First-principles data

## rhombohedral ZnBeS<sub>2</sub> (zinc beryllium sulfide) (R3m), T/K = 300
r2SCAN meta-GGA results
cubic force at classical thermal amplitudes (% of harmonic): 17
percent 4-phonon contribution to τ⁻¹ of heat-carrying phonons: 7
tunnelling contribution as a percentage of thermal conductivity: 0.00

## orthorhombic Ba<sub>3</sub>Al<sub>2</sub>P<sub>4</sub> (barium aluminum phosphide) (Pnma), T/K = 300
r2SCAN+rVV10 results
cubic force at classical thermal amplitudes (% of harmonic): 20
percent 4-phonon contribution to τ⁻¹ of heat-carrying phonons: 5
tunnelling contribution as a percentage of thermal conductivity: 8

## tetragonal LaZnSbO (P4/nmm), T/K = 600
r2SCAN meta-GGA results
cubic force at classical thermal amplitudes (% of harmonic): 27
percent 4-phonon contribution to τ⁻¹ of heat-carrying phonons: 21
tunnelling contribution as a percentage of thermal conductivity: 9

## Mg2Si2As3P (C2), at 300 K
r2SCAN meta-GGA results
cubic force at classical thermal amplitudes (% of harmonic): 17
percent 4-phonon contribution to τ⁻¹ of heat-carrying phonons: 7
tunnelling contribution as a percentage of thermal conductivity: 0.00

## monoclinic LiRhS<sub>4</sub> (lithium rhodium sulfide) (P2<sub>1</sub>/c), T/K = 300
r2SCAN meta-GGA results
cubic force at classical thermal amplitudes (% of harmonic): 15
percent 4-phonon contribution to τ⁻¹ of heat-carrying phonons: 5
tunnelling contribution as a percentage of thermal conductivity: 1

## rhombohedral CdIn<sub>4</sub>P<sub>4</sub>S (R3m), T/K = 600
r2SCAN+rVV10 results
cubic force at classical thermal amplitudes (% of harmonic): 26
percent 4-phonon contribution to τ⁻¹ of heat-carrying phonons: 36
tunnelling contribution as a percentage of thermal conductivity: 1

## cubic ZnRh<sub>2</sub>Se<sub>4</sub> (zinc rhodium selenide) (Fd-3m), T/K = 600
r2SCAN meta-GGA results
cubic force at classical thermal amplitudes (% of harmonic): 22
percent 4-phonon contribution to τ⁻¹ of heat-carrying phonons: 9
tunnelling contribution as a percentage of thermal conductivity: 4

## CsLi2BS3 (Pnma), at 300 K
r2SCAN meta-GGA results
cubic force at classical thermal amplitudes (% of harmonic): 20
percent 4-phonon contribution to τ⁻¹ of heat-carrying phonons: 22
tunnelling contribution as a percentage of thermal conductivity: 36

## monoclinic Y<sub>2</sub>Te<sub>4</sub>O<sub>11</sub> (C2/c), T/K = 300
r2SCAN meta-GGA results
cubic force at classical thermal amplitudes (% of harmonic): 15
percent 4-phonon contribution to τ⁻¹ of heat-carrying phonons: 9
tunnelling contribution as a percentage of thermal conductivity: 18

## tetragonal KLiSe (potassium lithium selenide) (P4/nmm), T/K = 300
r2SCAN meta-GGA results
cubic force at classical thermal amplitudes (% of harmonic): 22
percent 4-phonon contribution to τ⁻¹ of heat-carrying phonons: 24
tunnelling contribution as a percentage of thermal conductivity: 4

## hexagonal KAs<sub>4</sub>O<sub>6</sub>I (P6/mmm), T/K = 300
r2SCAN+rVV10 results
cubic force at classical thermal amplitudes (% of harmonic): 15
percent 4-phonon contribution to τ⁻¹ of heat-carrying phonons: 23
tunnelling contribution as a percentage of thermal conductivity: 11

## rhombohedral bismuth iodide (R-3), T/K = 300
r2SCAN+rVV10 results
cubic force at classical thermal amplitudes (% of harmonic): 24
percent 4-phonon contribution to τ⁻¹ of heat-carrying phonons: 14
tunnelling contribution as a percentage of thermal conductivity: 14

## MgSnTeO6 (P-31c), at 300 K
r2SCAN meta-GGA results
cubic force at classical thermal amplitudes (% of harmonic): 13
percent 4-phonon contribution to τ⁻¹ of heat-carrying phonons: 2
tunnelling contribution as a percentage of thermal conductivity: 2

## InPSe3S (#1), at 600 K
r2SCAN+rVV10 results
cubic force at classical thermal amplitudes (% of harmonic): 25
percent 4-phonon contribution to τ⁻¹ of heat-carrying phonons: 22
tunnelling contribution as a percentage of thermal conductivity: 6

## double perovskite CaMnTi<sub>2</sub>O<sub>6</sub> (P4<sub>2</sub>mc), T/K = 300
r2SCAN+U results
cubic force at classical thermal amplitudes (% of harmonic): 14
percent 4-phonon contribution to τ⁻¹ of heat-carrying phonons: 8
tunnelling contribution as a percentage of thermal conductivity: 34

## Mg2AlCr3S8 (R-3m), at 600 K
r2SCAN meta-GGA results
cubic force at classical thermal amplitudes (% of harmonic): 23
percent 4-phonon contribution to τ⁻¹ of heat-carrying phonons: 8
tunnelling contribution as a percentage of thermal conductivity: 5